palladium silicide (Pd₂Si) (space group P6̄2m), dilute Ni impurity
functional: r2SCAN meta-GGA
remark: it replaces Pd
volume change of the host lattice: -4.4 Å³ per solute atom